Computed values

When PdPtP (space group P-62m) is calculated with DFT-PBE, the volume of the conventional unit cell is 136.4 Å³ and the number of atoms in the cell is 9.
When Ti3B (space group P21/m) is calculated with DFT (r2SCAN), the volume of the conventional unit cell (48 atoms) is 671.5 Å³ and the volume per atom is 13.99 Å³.
We ran GAM on CdTi2C (space group Cm) and found that its volume of the conventional unit cell is 121.8 Å³, its number of atoms in the cell is 8 and its volume per atom is 15.23 Å³.
We ran DFT-PBEsol on Au7Cu (space group I4/mmm) and found that its volume of the conventional unit cell (16 atoms) is 262.0 Å³.
We ran MACE-MPA-0 (machine-learned potential) on ordered Al1.5Ga0.5O3 (space group R3) and found that its volume of the conventional unit cell (hexagonal axes, 30 atoms) is 270.9 Å³.
When RuTeSe (space group Pbca) is calculated with DFT (r2SCAN), the volume of the conventional unit cell (Z = 8) is 488.9 Å³.
We ran DFT (r2SCAN) on FeCo7 (space group Im-3m) and found that its volume of the conventional unit cell (Z = 2) is 176.3 Å³.
We ran PET-MAD-S 1.6 (machine-learned potential) on sodium hexafluorostannate (Na2SnF6) (space group P-31m) and found that its volume of the conventional unit cell is 120.4 Å³ and its number of formula units Z is 1.
When ZnSn3O4 (space group I4mm) is calculated with r2SCAN+rVV10, the volume of the conventional unit cell is 266.1 Å³ and the number of atoms in the cell is 16.
We ran DFT-PBEsol on PdAu6Ga (space group I4/mmm) and found that its volume of the conventional unit cell (16 atoms) is 263.4 Å³ and its volume per atom is 16.46 Å³.
When TlLiMg3O4 (space group Cm) is calculated with SevenNet-0+D3(BJ) (machine-learned potential), the volume of the conventional unit cell (Z = 2) is 229.5 Å³.
When Ta3Ir (space group Pm-3n) is calculated with r2SCAN-L, the volume of the conventional unit cell is 137.4 Å³ and the number of atoms in the cell is 8.
When sillenite-type bismuth silicon oxide is calculated with B3LYP, the volume of the conventional unit cell (Z = 2) is 1107 Å³ and the volume per atom is 16.78 Å³.
When Co3Zn (space group P4/mmm) is calculated with MACE-MPA-0 (machine-learned potential), the volume of the conventional unit cell is 46.62 Å³ and the number of atoms in the cell is 4.
When IrIn3 (space group P42/mnm) is calculated with DFT-PBEsol, the volume of the conventional unit cell (16 atoms) is 356.2 Å³.
We ran DFT (r2SCAN) on TiCrSi2 (space group Pbam) and found that its volume of the conventional unit cell is 639.4 Å³, its number of atoms in the cell is 48 and its volume per atom is 13.32 Å³.
When Ga3PAs2 (space group Imm2) is calculated with DFT-PBEsol, the volume of the conventional unit cell is 261.1 Å³, the number of atoms in the cell is 12 and the volume per atom is 21.76 Å³.
We ran MACE-MPA-0 (machine-learned potential) on Zr3Ti2NbN6 (space group P3m1) and found that its volume of the conventional unit cell (12 atoms) is 133.6 Å³.
When ordered GaTe0.5Se0.5 (space group Cm) is calculated with PET-OMat-S+D3(BJ) (machine-learned potential), the volume of the conventional unit cell is 652.1 Å³, the number of atoms in the cell is 24 and the volume per atom is 27.17 Å³.
We ran SevenNet-0 (machine-learned potential) on L12 ThRh3 and found that its volume of the conventional unit cell (Z = 1) is 70.95 Å³ and its volume per atom is 17.74 Å³.
We ran DFT-PBEsol on bismuth niobate (BiNbO4) (space group C2/c) and found that its volume of the conventional unit cell is 312.0 Å³ and its number of formula units Z is 4.
When Ba2PbSrO4 (space group P4/mmm) is calculated with TM, the volume of the conventional unit cell is 154.2 Å³ and the number of formula units Z is 1.
We ran RPBE+D3 on CaLiBi (space group P4/nmm) and found that its volume of the conventional unit cell (Z = 2) is 161.4 Å³.
We ran r2SCAN+rVV10 on K4La3BiS8 (space group R-3m) and found that its volume of the conventional unit cell (hexagonal axes) is 1353 Å³, its number of atoms in the cell is 48 and its volume per atom is 28.19 Å³.